DFT results

Nb3Ag5 (space group P4/mmm)
functional: r2SCAN meta-GGA
total spin moment: 0.00 μB per formula unit

tetragonal Co₂RhSc₃ (space group P4/mmm, tetragonal)
functional: vdW-DF
total spin moment: 0.44 μB per formula unit